DFT results

rev-vdW-DF2 run on CaPbCl4 (space group C2/m) finished: unit cell volume (12 atoms) = 350.2 Å³
PBEsol run on Zr2MoNb2N5 (space group R3m) finished: conventional cell volume (hexagonal axes) = 325.5 Å³, number of formula units Z = 3